Computed values

crystal  symmetry  case  theory  ΔE_f(q = +2) with the Fermi energy at the VBM [eV]  ΔE_f(q = +1) with the Fermi energy at the VBM [eV]  ΔE_f(q = 0) with the Fermi energy at the VBM [eV]  ΔE_f(q = -1) with the Fermi energy at the VBM [eV]
BeNa2B2O5  C2/c  N substitutional on O (NO), site 4e at 0 0.43 0.25, in the growth that favours it most  r2SCAN with HSE06 band edges  2.09  1.27  2.21  5.54